Compound, Symmetry, System, Functional, Remark, Result, experimental value
CaTlSbBr₂Cl₄, "C2, No. 5", -, GGA-PBEsol, -, "speed of sound (longitudinal, polycrystalline) 2.481 km/s; isotropic aggregate VS 1.189 km/s; Debye temperature from elastic constants 124.1 K", -
LaIn₃S₆, "P2₁/m, No. 11", -, r²SCAN, -, total (electronic + ionic) dielectric constant 21, -
GaAl4Sb5, I-4, -, LDA, -, calculated lowest direct band-gap energy E_dir 1.218 eV, "Al0.8Ga0.2Sb (alloy, F-43m): band gap = 1.49 eV (300 K, cast ingot, p-type 8.6e17 to 2.8e18 cm-3, optical)"
Ca₃NiMnO₆, "R3̄c, No. 167", at T = 600 K, r²SCAN+U, -, phonon thermal conductivity (κph) 2.7 W/mK; isotope-pure lattice thermal conductivity (LTC) 2.7 W/mK; lattice thermal conductivity κL for 100 nm grains 2.4 W/mK; lattice thermal diffusivity (D_lat) 0.80 mm²/s; isochoric heat capacity per unit volume 3.39 MJ/(m³ K); specific-heat-weighted anharmonic phonon linewidth in percent of frequency 5.6, -
K₂AgCl₄, "P4/mmm, No. 123", -, r²SCAN+rVV10 shifted to the HSE06 gap, -, n(E ⊥ c) at 589 nm 1.01; refractive index along the c axis at 589 nm 1.58, -
RbCuC₂, "P4₂/mmc, No. 131", holes, HSE06+SOC, -, (PF/τ)_max (300 K) 53 ×10¹⁰ W/(m K² s); (PF/τ)_max (600 K) 89 ×10¹⁰ W/(m K² s); (PF/τ)_max (900 K) 100 ×10¹⁰ W/(m K² s), -
Hf2TaPtSi4, Pmm2, -, r²SCAN, -, volume 16 Å³ per atom, -
Na₃TeF, "Pm3̄m, No. 221", -, HSE, -, calculated minimum direct band gap 3.49 eV; calculated E_gap with SO coupling 3.15 eV; calculated lowest direct bandgap including spin-orbit interaction 3.25 eV, -
Mg6CdZnO8, P4/mmm, -, r²SCAN, -, C11 278 GPa; C12 112 GPa; C13 108 GPa; C33 281 GPa; C44 119 GPa; C66 122 GPa, -
MgMo3O6, C2, -, a test of r²SCAN+U's magnetic order (no splitting calculated), not an altermagnet, mean AM spin splitting at the HSE06 level 0.000 eV, -
Mn₂GeSe₄, "I4̄2m, No. 121", -, r²SCAN+rVV10, -, m*_DOS (electrons) 0.89 m_e; effective density of states at the conduction band edge at 300 K 2.1e+19 cm^-3; energy distance to the next-lowest conduction band with the same spin orientation 1.06 eV; effective mass (holes) 3.2 m_e; hole DOS mass mdh 7.3 m_e; effective valence band density of states (300 K) 4.9e+20 cm^-3, -
PSe, "C2/m, No. 12", at T = 300 K, r²SCAN+rVV10, -, cubic anharmonicity of the forces at classical thermal amplitudes as a percentage of the harmonic term 16; Γ_4ph as a percentage of Γ_total for heat-carrying phonons 27; coherence contribution to lattice thermal conductivity in percent 1, -
WReB, "P4/mbm, No. 127", -, r²SCAN, -, mass per unit volume 17.79 g/cm^3; formation energy with respect to competing phases 43 meV atom⁻¹; atomisation energy per atom 7.43 eV atom⁻¹; electronic DOS g(EF) 0.46 per eV per atom, -
CaLaAgTe3, P21/m, interstitial H, HSE, -, charge-state transition level (+1/-1) referenced to the VBM 0.87 eV; charge-state transition level (+1/-1) under the CBM 0.39 eV, -
K₂Zn₃(SeO₃)₄, "C2/c, No. 15", -, r²SCAN, -, K/G 2.46; longitudinal wave speed cL 3.55 km/s; shear-wave speed cs 1.83 km/s; mean sound velocity vm 2.04 km/s; Debye temperature θD 241 K; minimum phonon thermal conductivity 0.63 W/mK, -
chalcopyrite AgGaSe2, I-42d, Se 3d5/2 core level, HSE, -, binding energy relative to the valence band maximum 52.92 eV, -